DFT results

Cs2NaMnF6 (C2/m) was studied in r2SCAN+U, where its formation energy from the elements equals -3.01 eV atom⁻¹.

Sr₃TeS₆ (C2/m) was studied in SevenNet-0 (machine-learned potential), where its formation energy from the elements equals -1.07 eV atom⁻¹.

Within r2SCAN+rVV10, RuWO5 (P21/c) is found to have a formation energy from the elements of -1.79 eV atom⁻¹.

La2V5Sb3 (Amm2) was studied in r2SCAN+rVV10, where its formation energy from the elements equals -0.59 eV atom⁻¹.

CaYPd₂Al₄ (Amm2) was studied in r²SCAN, where its formation energy from the elements equals -0.76 eV atom⁻¹.

ordered Ga₁.₂₅Al₀.₇₅O₃ (P1) was studied in HSE06, where its formation energy from the elements equals -2.40 eV atom⁻¹.

BaRh₂GeAs (I4mm) was studied in LDA (remark: doubtful: it includes the strain energy of another functional's geometry), where its formation energy from the elements equals -0.80 eV atom⁻¹.

Within r²SCAN, MgRh4Zn2Sn (R-3m) is found to have a formation energy from the elements of -0.56 eV atom⁻¹.

Within r²SCAN, Sc₃CrC₄ (Immm) is found to have a formation energy from the elements of -0.55 eV atom⁻¹.

Measurements on InBr3 (C2/m) find a formation enthalpy of -428.9 kJ/mol (298.15 K). InBr3 (C2/m) was studied in r2SCANh, where its formation energy from the elements equals -1.05 eV atom⁻¹.

V₃Co₂₀B₆ (Fm-3m) was studied in r²SCAN, where its formation energy from the elements equals -0.19 eV atom⁻¹.

Within r²SCAN, Ca₂Pd₃Ge (R-3m) is found to have a formation energy from the elements of -0.81 eV atom⁻¹.